Calculated properties

## chalcopyrite CuGaS$_{2}$ (space group I$\bar{4}$2d, No. 122)
CHGNet 0.3.0+D3(BJ) (machine-learned potential) results
unit cell volume (Z = 4): 290.8 Å³

## Zn2SiO4 (space group I-42d)
GGA-PBEsol results
unit cell volume (28 atoms): 316.6 Å³